G0W0@r2SCAN run on tetragonal ordered CdTe0.5Se0.25S0.25 (I-42m) finished: smallest vertical quasi-particle gap at the G₀W₀ level with an r²SCAN reference = 1.55 eV, offset of the smallest direct gap above the band gap in G0W0 starting from r2SCAN = 0.00 eV